Simulation summary

Crystal & Symmetry & Theory & Result \\
\hline
SrTcSi (strontium technetium silicide) & P4/nmm & PBE & D_calc 4.69 g/cc; energy above the convex hull of competing phases 37 meV/atom; cohesive energy per atom 4.68 eV per atom; total DOS at the Fermi energy 0.85 per eV per atom \\
Pt3Sn/Re(0001) at −1% strain, 200 °C & - & RPBE & lowest energy of exchange with the subsurface layer 0.82 eV \\
HgSeO2F & P-1 & r2SCAN+rVV10 & D_calc 6.14 g/cc; energy above the convex hull of competing phases 29 meV/atom; cohesive energy per atom 2.98 eV per atom \\
TaNiSi & F-43m & WC & mean density of states in a window of roughly ±0.2 eV centred on EF 0.734 states/eV per atom; average band velocity magnitude at EF 3.848 10⁵ m/s \\